Crystal; Symmetry; Theory; Result
ZrNiAg2; Pmmn; r2SCAN; cell volume (16 atoms) 271.0 Å³
Zr3Mn2Cu; Cmmm; r2SCAN; "cell volume (12 atoms) 197.2 Å³; volume per atom 16.43 Å³"
hexagonal Hf6PtSn2; P-62m, hexagonal; r2SCAN; "cell volume 191.4 Å³; number of atoms in the cell 9; volume per atom 21.27 Å³"
triclinic ordered Zn0.25Cd0.75S0.75Se0.25; P1, triclinic; Stillinger-Weber (force field); "cell volume 193.9 Å³; number of atoms in the cell 8; volume per atom 24.23 Å³"
L12 LaPd3; Pm-3m; r2SCAN; cell volume (4 atoms) 74.20 Å³
orthorhombic Ni3GaP3; Pmn2_1, orthorhombic; r2SCAN+rVV10; cell volume (42 atoms) 544.7 Å³
K2B2ZrO6; R-3m; PBE; "cell volume (hexagonal axes) 443.0 Å³; number of atoms in the cell 33"
Sn2SSe; I41/amd; SCAN; "cell volume 412.0 Å³; number of formula units Z 4"
trigonal AuPdSn2; P-3m1, trigonal; PET-OMAD-S (machine-learned potential); cell volume (Z = 1) 83.52 Å³
rhombohedral MgCd3S2Se2; R3m, rhombohedral; r2SCAN; "cell volume (hexagonal axes) 633.8 Å³; number of formula units Z 3; volume per atom 26.41 Å³"
trigonal Cd2BeSe3; P3m1, trigonal; PBEsol; cell volume (6 atoms) 145.8 Å³
Mo8AlCdGe2C4; Imm2; PBEsol; "cell volume 426.2 Å³; number of atoms in the cell 32"
TiO2(B); -; SevenNet-0 (machine-learned potential); "cell volume 293.3 Å³; number of formula units Z 8; volume per atom 12.22 Å³"
tetragonal Zr3Si2; P4/mbm, tetragonal; LDA; "cell volume (Z = 2) 178.1 Å³; volume per atom 17.81 Å³"
AlInSb2; P-4m2; LDA; "cell volume 123.1 Å³; number of formula units Z 1"
tetragonal Na2MgH4; I4/mmm, tetragonal; PBEsol; "cell volume 171.9 Å³; number of atoms in the cell 14; volume per atom 12.28 Å³"
trigonal Ni2TiRuCl12; P312, trigonal; r2SCAN+U+rVV10; cell volume (Z = 1) 359.0 Å³
beta-HgS; F-43m, cubic; r2SCAN; "cell volume 209.4 Å³; number of formula units Z 4"
monoclinic HfZr2TiN4; C2, monoclinic; PBE; "cell volume 366.1 Å³; number of formula units Z 4"
triclinic Ag2Sn3PbAs6; P1, triclinic; MACE-MPA-0 (machine-learned potential); cell volume (12 atoms) 348.4 Å³
brannerite-type MgV2O6; C2/m; MS2; cell volume (Z = 2) 200.7 Å³
hexagonal ZrNbVN3; P6_322, hexagonal; MS-B86bl; "cell volume 130.3 Å³; number of formula units Z 2"
melilite-type Ba2MgGe2O7; -; r2SCAN; "cell volume 392.2 Å³; number of formula units Z 2; volume per atom 16.34 Å³"
tetragonal Na3Mn3SbP2; P4/nmm, tetragonal; r2SCAN+rVV10; "cell volume 365.8 Å³; number of atoms in the cell 18"
ZrTaCo2Ni2; Imm2; r2SCAN; cell volume (12 atoms) 156.0 Å³
ZnCd3Se4; P-43m; MACE-MPA-0 (machine-learned potential); "cell volume 227.7 Å³; number of formula units Z 1"
tetragonal Na6PbO5; I4mm, tetragonal; r2SCAN; "cell volume (24 atoms) 328.3 Å³; volume per atom 13.68 Å³"
tetragonal RuPt2Au; P4/mmm, tetragonal; PBEsol; cell volume (Z = 1) 60.36 Å³
orthorhombic IrSi; -; LDA; cell volume (Z = 4) 110.3 Å³
tetragonal Na4SiS4; P-42_1c, tetragonal; r2SCAN; cell volume (Z = 2) 396.9 Å³
monoclinic CuInTiTe3; P2_1/m, monoclinic; r2SCAN; cell volume (Z = 2) 323.4 Å³
monoclinic RuIrSiP; P2_1/c, monoclinic; r2SCAN; "cell volume 220.6 Å³; number of formula units Z 4"